First-principles data

DFT-LDA predicts that Au3AsSeS2 (Cm) has a volume of the conventional unit cell (14 atoms) of 292.7 Å³ and a volume per atom of 20.91 Å³.

MACE-MPA-0 (machine-learned potential) predicts that SnSiMn6Ge4 (P6/mmm) has a volume of the conventional unit cell (Z = 1) of 184.0 Å³.

r²SCAN predicts that Sr7Tc8O24 (P-4m2) has a volume of the conventional unit cell of 485.9 Å³, a number of formula units Z of 1 and a volume per atom of 12.46 Å³.

SevenNet-0 (machine-learned potential) predicts that AgZn2GaTe4 (I-42m) has a volume of the conventional unit cell (16 atoms) of 489.5 Å³.